| compound | symmetry | system | functional | remark | result |
|---|---|---|---|---|---|
| BaZnAsF | P4/nmm, no. 129 | carbon incorporated on the arsenic sublattice | r²SCAN with HSE06 band edges | further charges may be stable | unpaired electron number in the q = 0 state 1; unpaired electron number in the q = -1 state 0.00 |
| intermetallic Fe$_2$Sn$_3$ | P$\bar{4}$c2, no. 116 | - | r2SCAN | - | formation energy per atom 0.3 eV/atom |
| LaMg$_3$(110)/Sb$_2$Te$_3$(0001) junction | - | - | r²SCAN+rVV10 | this method failed a lab check: work of separation | work of separation W$_{sep}$ 1.35 J/m^2 |
| PdP$_2$S$_6$ | C2, no. 5 | - | r²SCAN+rVV10 and r²SCAN | signs depend on the cell's orientation | piezoelectric modulus d$_{14}$ -4.2 pC/N; piezoelectric modulus d$_{16}$ -7.4 pC/N; piezoelectric modulus d$_{21}$ -3.5 pC/N; piezoelectric modulus d$_{22}$ 3.6 pC/N; piezoelectric modulus d$_{23}$ 0.0 pC/N; piezoelectric modulus d$_{25}$ -3.1 pC/N |
| intermetallic ScZrNiRu | F$\bar{4}$3m, no. 216 | - | r2SCAN | - | bare conduction-electron plasma energy E$_p$ 4.11 eV; minimum unscreened plasma energy over polarizations 3.95 eV; lowest plasmon frequency 13.21 eV; solar absorptivity of the opaque material 44 %; VLT (10 nm film) 30 %; mean imaginary dielectric constant ε₂ due to interband transitions at wavelengths of 800 to 2500 nm 37 |
| SnGe2C | R3m | - | LDA | - | density of states within about 0.2 eV of the Fermi energy 0.068 states/eV per atom |
| Li$_2$Ba$_6$Pb$_3$(P$_4$O$_{13}$)$_2$(P$_2$O$_7$)$_2$ | P$\bar{1}$, no. 2 | - | r²SCAN + spin-orbit coupling | - | r2SCAN+SOC band gap 4.15 eV |
| lithium manganese fluoride Li$_2$MnF$_5$ | C2/c, no. 15 | - | r²SCAN+U | - | elastic constant C$_{11}$ 74.8 GPa; elastic constant C$_{12}$ 39.9 GPa; elastic constant C$_{13}$ 31.5 GPa; elastic constant C$_{22}$ 117 GPa; elastic constant C$_{23}$ 49.2 GPa; elastic constant C$_{33}$ 99.2 GPa |
| intermetallic YZn$_3$Ga | I4mm, no. 107 | - | r2SCAN | - | shear modulus G 48.9 GPa; elastic modulus 124 GPa; Poisson's ratio 0.26; density ρ 6.63 g/cc; hydrostatic bulk modulus 87.1 GPa; elastic anisotropy index Aᵁ 0.23 |
| titanium nickel zinc germanide TiNi$_4$Zn$_2$Ge | P4/mmm, no. 123 | ordered P4/mmm structure with 33% unlike-atom pairs | PBEsol | - | average volume per atom 12 Å³/atom |
| aluminum tungsten oxide Al$_2$WO$_6$ | P$\bar{3}$1m, no. 162 | temperature: 600 K | r2SCAN | - | median heat-carrier MFP 20 nm; median v$_g$ of heat-carrying phonons 4.4 km/s; median phonon lifetime (heat-carrying modes) 4.1 ps |
| LiScTe2 | R-3m | - | r2SCAN | - | formation energy per atom -1.4 eV/atom |
| cesium sodium bismuth antimonide Cs$_4$Na$_2$BiSb | P$\bar{6}$m2, no. 187 | - | r²SCAN+rVV10 shifted to the HSE06 gap | - | n(E ⊥ c) at 589 nm 3.03; real part of the refractive index for E ∥ c at 589 nm 3.34 |
| thortveitite-type Mn$_2$As$_2$O$_7$(110) slab | - | t$_{film}$ = 10.4 Å | PBEsol | not the ground state | net spin moment 0.9 μ_B/atom |
| Ta$_5$Nb$_3$AlGaGe$_2$ | P1, no. 1 | - | vdW-DF2 | - | density of states within about 0.4 eV of the Fermi energy 0.715 states/eV per atom; formation energy referenced to the P422 phases of Ta$_8$AlGaGe$_2$ and Nb$_8$AlGaGe$_2$ -2.311 meV atom⁻¹ |
| VCr4Al | P4/mmm | - | r2SCAN | - | orbital-resolved DOS at E$_F$ for V 3d (eV⁻¹ per V atom) 1.11; orbital-resolved DOS at E$_F$ for Cr 3d (eV⁻¹ per Cr atom) 0.36; orbital-resolved DOS at E$_F$ for Al 3p (eV⁻¹ per Al atom) 0.15 |
| In$_5$GaAs$_3$Sb$_3$ | Pmm2, no. 25 | - | LAK | - | absorption edge at α = 10 μm⁻¹ 1.793 eV; optical reflectance for 589 nm light 36.93 %; n at 589 nm 3.904; n at 193 nm 1.005; extinction coefficient k at 193 nm 2.265 |
| CO$_2$ | P4$_2$/mnm, no. 136 | external pressure of 1 GPa | LDA | - | electron effective mass 0.84 mₑ |
| magnesium gallium chromium oxide MgGaCrO$_4$ | P4$_1$22, no. 91 | - | r²SCAN+U | - | relative change in magnetic moment per unit volumetric strain, (dM/M)/(dV/V) 0.18; hydrostatic bulk modulus 186 GPa |
| intermetallic LaPt$_2$Al$_2$ | I4/mmm, no. 139 | - | RPA on RPBE's orbitals, for r²SCAN's lowest face | - | E$_{surf}$ (RPA) 1.46 J/m^2 |
| sodium neptunium tantalum oxide NaNpTaO$_6$ | P$\bar{3}$1c, no. 163 | - | r²SCAN+U | - | magnetic moment at the Np site 1.05 μB; magnetic moment at the O site -0.05 μB |
| Nb2Ir2InSb | I-42d | (110) surface, ending in Nb2Ir2InSb over Nb2Ir2InSb | r2SCAN | - | outward displacement of the outermost Ir atoms relative to the slab centre -0.17 Å; outward displacement of the outermost Nb atoms relative to the slab centre -0.12 Å; outward displacement of the outermost In atoms relative to the slab centre 0.17 Å; outward displacement of the outermost Sb atoms relative to the slab centre 0.22 Å |
| AlAsSiS | P3m1, no. 156 | free-standing 2D crystal, 1 ML | rVV10 | - | cleaving energy 0.3 J/m^2 |
| europium chromium boride EuCr$_2$B$_6$ | Immm, no. 71 | - | r2SCAN | - | density of states at the Fermi energy 0.38 per eV per atom |
| molybdenum niobium tungsten carbide MoNbW$_2$C$_2$ | Pm, no. 6 | - | PBEsol | - | lowest ω$_{opt}$(Γ) (< 0 if imaginary) 137.4 cm⁻¹; electron-phonon mass enhancement parameter λ 0.380; electronic mean free path ℓ at room temperature 8.158 nm |
| ordered PmMg$_{1.5}$Hg$_{1.5}$ | R3m, no. 160 | - | r2SCAN | 4f moments left out | net spin moment 0.0 μ_B/atom |
| intermetallic MnRh$_5$Pt$_6$ | Immm, no. 71 | - | r2SCAN | - | density of states at the Fermi energy 1.17 per eV per atom |
| intermetallic Y$_7$Pt$_3$(10$\bar{1}$2) slab | P6$_3$mc, no. 186 | - | r2SCAN | - | γ$_{surf}$ 1.1 J/m^2 |
| R-3m PdCoO2(01-12) on P21/m HfSe3(001) | - | - | r²SCAN+rVV10 | this method failed a lab check: work of separation | work of separation W$_{sep}$ 0.60 J/m^2 |
| intermetallic Sr$_2$Pd$_3$Pt | R$\bar{3}$m, no. 166 | - | r2SCAN | - | average volume per atom 20 Å³/atom |
| intermetallic UCo$_4$Sn | F$\bar{4}$3m, no. 216 | ε = +1.5% along [111], all other strain components zero | HSE06 | - | computed electronic band gap 0.0 eV |
| ordered In$_{0.125}$Ga$_{0.875}$N | Cm, no. 8 | nitrogen antisite on the indium site | HSE06 | - | ε(2+/1+) − E$_v$ 0.75 eV; E$_c$ − ε(2+/1+) 1.94 eV; ε(1+/0) − E$_v$ 1.82 eV; E$_c$ − ε(1+/0) 0.88 eV |